formula, space group, method, result
Ca5Pt2In, I4/mcm, r²SCAN, V_zz at the In nucleus 1.85 ×10²¹ V/m²; asymmetry parameter η of the In EFG tensor 0.00; In quadrupolar coupling constant C_Q (absolute value) 34.6 MHz; highest-frequency In NQR line 5.77 MHz
BaPt6B2, P6/mmm, r²SCAN, V_zz at the Ba nucleus 14.0 ×10²¹ V/m²; asymmetry parameter η of the Ba EFG tensor 0.00; Ba quadrupolar coupling constant C_Q (absolute value) 79.8 MHz; highest-frequency Ba NQR line 39.9 MHz; asymmetry parameter η of the B EFG tensor 0.00
Ca2Pt2Zn3Ga, Cm, r²SCAN, V_zz at the Ga nucleus 4.03 ×10²¹ V/m²; asymmetry parameter η of the Ga EFG tensor 0.48; Ga quadrupolar coupling constant C_Q (absolute value) 16.7 MHz; highest-frequency Ga NQR line 8.66 MHz
K2BaCeS4, Imma, r2SCAN+rVV10, V_zz at the Ba nucleus -10.2 ×10²¹ V/m²; asymmetry parameter η of the Ba EFG tensor 0.76; Ba quadrupolar coupling constant C_Q (absolute value) 58.2 MHz; highest-frequency Ba NQR line 31.8 MHz; V_zz at the Ce nucleus 10.4 ×10²¹ V/m²; asymmetry parameter η of the Ce EFG tensor 0.93
CuSnF6, P-1, r²SCAN, V_zz at the Cu nucleus -26.4 ×10²¹ V/m²; asymmetry parameter η of the Cu EFG tensor 0.02; Cu quadrupolar coupling constant C_Q (absolute value) 140 MHz; highest-frequency Cu NQR line 70.1 MHz; V_zz at the Sn nucleus -9.97 ×10²¹ V/m²; asymmetry parameter η of the Sn EFG tensor 0.08
AcAlOsO6, P312, r²SCAN, V_zz at the O nucleus 6.40 ×10²¹ V/m²; asymmetry parameter η of the O EFG tensor 0.47; O quadrupolar coupling constant C_Q (absolute value) 3.96 MHz; highest-frequency O NQR line 1.14 MHz
SrPbTeO6, P-31c, r²SCAN, V_zz at the Te nucleus 2.34 ×10²¹ V/m²; asymmetry parameter η of the Te EFG tensor 0.00; V_zz at the O nucleus 10.2 ×10²¹ V/m²; asymmetry parameter η of the O EFG tensor 0.97; O quadrupolar coupling constant C_Q (absolute value) 6.32 MHz; highest-frequency O NQR line 1.68 MHz
Fe2RhPt8, C2/m, r²SCAN, V_zz at the Fe nucleus -1.21 ×10²¹ V/m²; asymmetry parameter η of the Fe EFG tensor 0.87; V_zz at the Rh nucleus -0.82 ×10²¹ V/m²
CrSe2, P6_3/mmc, r2SCAN+rVV10, V_zz at the Cr nucleus -4.28 ×10²¹ V/m²; asymmetry parameter η of the Cr EFG tensor 0.72; Cr quadrupolar coupling constant C_Q (absolute value) 15.5 MHz; highest-frequency Cr NQR line 8.40 MHz; V_zz at the Se nucleus -12.3 ×10²¹ V/m²; asymmetry parameter η of the Se EFG tensor 0.15
Sc6RuTe2, P-62m, r²SCAN, V_zz at the Ru nucleus 11.2 ×10²¹ V/m²; asymmetry parameter η of the Ru EFG tensor 0.00; Ru quadrupolar coupling constant C_Q (absolute value) 125 MHz; highest-frequency Ru NQR line 37.5 MHz; V_zz at the Te nucleus -8.08 ×10²¹ V/m²; asymmetry parameter η of the Te EFG tensor 0.00
C13H17FO3S, P21, r2SCAN+rVV10, V_zz at the S nucleus 7.18 ×10²¹ V/m²; asymmetry parameter η of the S EFG tensor 0.04; S quadrupolar coupling constant C_Q (absolute value) 12.1 MHz; highest-frequency S NQR line 6.03 MHz; V_zz at the F nucleus 27.6 ×10²¹ V/m²; asymmetry parameter η of the F EFG tensor 0.01
PbAcAg2F8, P-1, r²SCAN, V_zz at the Ag nucleus -5.06 ×10²¹ V/m²; asymmetry parameter η of the Ag EFG tensor 0.88; V_zz at the Pb nucleus 4.84 ×10²¹ V/m²; asymmetry parameter η of the Pb EFG tensor 0.86; V_zz at the Ac nucleus -8.82 ×10²¹ V/m²; asymmetry parameter η of the Ac EFG tensor 0.71
Si2H6S, Pbcn, r2SCAN+rVV10, V_zz at the S nucleus -12.9 ×10²¹ V/m²; asymmetry parameter η of the S EFG tensor 0.53; S quadrupolar coupling constant C_Q (absolute value) 21.7 MHz; highest-frequency S NQR line 11.3 MHz
Ba2Ag3P4, Ibam, r²SCAN, V_zz at the Ba nucleus -2.47 ×10²¹ V/m²; asymmetry parameter η of the Ba EFG tensor 0.77; Ba quadrupolar coupling constant C_Q (absolute value) 14.1 MHz; highest-frequency Ba NQR line 7.70 MHz
KLiCeO3, P2_1/m, r²SCAN, V_zz at the K nucleus -1.97 ×10²¹ V/m²; asymmetry parameter η of the K EFG tensor 0.08; K quadrupolar coupling constant C_Q (absolute value) 2.87 MHz; highest-frequency K NQR line 1.44 MHz; V_zz at the Li nucleus 0.12 ×10²¹ V/m²; asymmetry parameter η of the Li EFG tensor 0.45
K2V3O8 fresnoite, -, r2SCAN+U, V_zz at the K nucleus -1.83 ×10²¹ V/m²; asymmetry parameter η of the K EFG tensor 0.38; K quadrupolar coupling constant C_Q (absolute value) 2.67 MHz; highest-frequency K NQR line 1.37 MHz
Pa2OF8, C2/m, r²SCAN, V_zz at the Pa nucleus -25.1 ×10²¹ V/m²; asymmetry parameter η of the Pa EFG tensor 0.02; V_zz at the O nucleus 2.96 ×10²¹ V/m²; asymmetry parameter η of the O EFG tensor 0.36; O quadrupolar coupling constant C_Q (absolute value) 1.83 MHz; highest-frequency O NQR line 0.537 MHz
C6H9ClN2O6P2, P-1, r2SCAN+rVV10, V_zz at the Cl nucleus 37.2 ×10²¹ V/m²; asymmetry parameter η of the Cl EFG tensor 0.12; Cl quadrupolar coupling constant C_Q (absolute value) 73.5 MHz; highest-frequency Cl NQR line 36.8 MHz
Pd6Al, R-3m, r²SCAN, V_zz at the Al nucleus -0.35 ×10²¹ V/m²; asymmetry parameter η of the Al EFG tensor 0.00; Al quadrupolar coupling constant C_Q (absolute value) 1.23 MHz; highest-frequency Al NQR line 0.369 MHz
Ta14Al, P4_2/mnm, r²SCAN, V_zz at the Al nucleus 1.31 ×10²¹ V/m²; asymmetry parameter η of the Al EFG tensor 0.85; Al quadrupolar coupling constant C_Q (absolute value) 4.64 MHz; highest-frequency Al NQR line 1.26 MHz
AgBiNiF6, P-31c, r2SCAN+U, V_zz at the Ni nucleus 0.38 ×10²¹ V/m²; asymmetry parameter η of the Ni EFG tensor 0.00; Ni quadrupolar coupling constant C_Q (absolute value) 1.50 MHz; highest-frequency Ni NQR line 0.750 MHz; V_zz at the F nucleus -6.43 ×10²¹ V/m²; asymmetry parameter η of the F EFG tensor 0.41
LaB3O6, C2/c, r²SCAN, V_zz at the La nucleus -11.4 ×10²¹ V/m²; asymmetry parameter η of the La EFG tensor 0.69; La quadrupolar coupling constant C_Q (absolute value) 56.8 MHz; highest-frequency La NQR line 11.6 MHz
BaAgBi3, Pmn21, r2SCAN+rVV10, V_zz at the Ba nucleus 5.46 ×10²¹ V/m²; asymmetry parameter η of the Ba EFG tensor 0.72; Ba quadrupolar coupling constant C_Q (absolute value) 31.2 MHz; highest-frequency Ba NQR line 16.9 MHz; V_zz at the Ag nucleus 3.33 ×10²¹ V/m²; asymmetry parameter η of the Ag EFG tensor 0.71
RbK2Cu3Sb2, R-3m, r2SCAN+rVV10, V_zz at the Sb nucleus 1.58 ×10²¹ V/m²; asymmetry parameter η of the Sb EFG tensor 0.00; Sb quadrupolar coupling constant C_Q (absolute value) 20.7 MHz; highest-frequency Sb NQR line 6.21 MHz